{"formula": "trigonal CsInCdBr6", "sg": "No. 149", "xc": "mBEEF", "unit cell volume [Å³]": 360.5, "number of atoms in the cell": 9}
{"formula": "KScSeS", "sg": "R3m", "xc": "r2SCAN+rVV10", "unit cell volume (hexagonal axes) [Å³]": 289.7, "number of formula units Z": 3}